Compound & Space group & System & Method & Remark & Result \\
\hline
cubic Ba$_2$Ir$_3$O$_9$ & No. 197 & isolated Cu solute atom & DFT-r2SCAN & it replaces Ir; with a chemical potential of -0.7 eV for the replaced atom & heat of solution from its element 0.67 eV \\
orthorhombic K$_2$Hf$_2$O$_5$ & No. 52 & - & DFT-r2SCAN & - & elastic constant (C11) 200 GPa; elastic constant (C12) 88.0 GPa; elastic constant (C13) 45.1 GPa; elastic constant (C22) 187 GPa; elastic constant (C23) 68.6 GPa; elastic constant (C33) 116 GPa \\
Ba2AlTaO6 & Fm-3m & at 600 K & DFT-r2SCAN & - & frequency below which heat is carried (50%) 75 cm-1; frequency below which heat is carried (90%) 316 cm-1 \\
cubic W$_3$Ir$_2$N & No. 213 & - & DFT-r2SCAN & - & absorption of a small sphere in water (400 to 700 nm) 8.3 μm²/μm³; absorption of a small sphere in water (700 to 1350 nm) 3.2 μm²/μm³ \\